Simulation summary

## Cs3S5 [P1]
r2SCAN+rVV10 results
cell volume (16 atoms): 542.6 Å³

## Sn2ZrHfO6 [Pmm2]
r2SCAN results
cell volume: 142.3 Å³
number of formula units Z: 1
volume per atom: 14.23 Å³

## ZrMo2O5 [P1]
r2SCAN results
cell volume (Z = 8): 768.6 Å³

## HfTi2Sb [Cmcm]
PBEsol results
cell volume (16 atoms): 303.5 Å³
volume per atom: 18.97 Å³

## MoCrO3F2 [P21/m]
PBE+U results
cell volume (14 atoms): 194.2 Å³

## rock-salt zirconium nitride
r2SCAN+rVV10 results
cell volume (Z = 4): 96.09 Å³
volume per atom: 12.01 Å³

## orthorhombic Mo4O11 [Pnma]
r2SCAN results
cell volume (60 atoms): 912.6 Å³
volume per atom: 15.21 Å³

## Er5Pd2Cu2 [I4/mmm]
r2SCAN results
cell volume: 384.3 Å³
number of atoms in the cell: 18

## Li12As2BiP [Imm2]
LDA results
cell volume: 510.7 Å³
number of formula units Z: 2

## Sr4CaSi2 [Pbam]
r2SCAN results
cell volume (14 atoms): 493.1 Å³

## PdPtTe3 [R-3m]
optB86b-vdW results
cell volume (hexagonal axes, 30 atoms): 719.7 Å³

## Re2Al [I4/mmm]
r2SCAN+D4 results
cell volume: 84.60 Å³
number of atoms in the cell: 6

## SiC [P-6m2]
r2SCAN results
cell volume (2 atoms): 17.99 Å³

## BaSrTi2O6 [Cm]
r2SCAN+rVV10 results
cell volume (20 atoms): 246.4 Å³

## YO (yttrium monoxide) [Fm-3m]
r2SCAN results
cell volume: 110.3 Å³
number of atoms in the cell: 8

## LuYIr6B3C [P-6m2]
SevenNet-l3i5 (machine-learned potential) results
cell volume: 161.2 Å³
number of atoms in the cell: 12

## TiW3N4 [Pm-3m]
r2SCAN results
cell volume (8 atoms): 79.76 Å³

## MnAu2F8 [P2_1/c]
PBE+U results
cell volume (Z = 2): 360.4 Å³

## Nb3Co2Ga3 [P-62m]
r2SCAN results
cell volume: 121.0 Å³
number of formula units Z: 1

## WSi5C6 [P3m1]
PET-MAD-S 1.6 (machine-learned potential) results
cell volume (12 atoms): 128.5 Å³

## Cd2Zn3O5 [R3m]
MACE-MPA-0 (machine-learned potential) results
cell volume (hexagonal axes, 30 atoms): 423.6 Å³

## Mo2S3 (molybdenum sesquisulfide) [P2_1/m]
r2SCAN results
cell volume: 167.0 Å³
number of formula units Z: 2
volume per atom: 16.70 Å³

## Mg2Al3In3 [C222]
TM results
cell volume: 322.3 Å³
number of formula units Z: 2

## Mg3ZnSi2O8 [R-3m]
PBEsol results
cell volume (hexagonal axes): 398.2 Å³
number of atoms in the cell: 42